DFT results

With DFT (r2SCAN), we obtain for tetragonal Ba2CaZn3Ge4 (P-4m2) a unscreened plasma energy of free electrons of 3.72 eV, a least unscreened plasma energy over polarisations of 1.04 eV, a lowest plasmon of 11.98 eV, a sunlight absorbed by an opaque piece of 47 %, a daylight through a 10 nm film of 28 % and a width of hyperbolic range of 0.22 eV.

With r²SCAN shifted to the HSE06 gap + SOC, we obtain for tetragonal AgGaI4 (I-4) a refractive index at long wavelengths of 2.12, an electronic permittivity of 4.51, a refractive index at 589 nm of 2.23, a birefringence at long wavelengths of 0.003, a birefringence at 589 nm of 0.007 and a Abbe number of 13.

Calculations on orthorhombic scandium monogermanide (Immm) with DFT (r2SCAN) yield a nearest neighbours (Sc–Ge) of 2.74 Å.

Calculations on Sr5Rh2Ag (I4/mcm) with DFT (r2SCAN) yield a width of hyperbolic range of 0.00 eV and a mean interband ε2 from 800 to 2500 nm of 28.